formula  symmetry  functional  remark  result
BCaLiO₃  P6₃/m  r²SCAN  -  total magnetic moment 0.00 μB per formula unit
GeMg₄Mn₄Si₃  I4mm  r²SCAN  not the ground state; doubtful: the cells may be in different spin or electronic states, so their differences needn't come from the stated change  net magnetic moment 9.95 μB per formula unit
silver bismuth ruthenium fluoride Ag₂₀Bi₃RuF₃₂  I4̄2m  r²SCAN  the magnetic order is undecided  net magnetic moment 3.00 μB per formula unit
intermetallic Ti₂NbAl₂  Imm2  r²SCAN  the magnetic order is undecided  net moment per formula unit 0.55 μB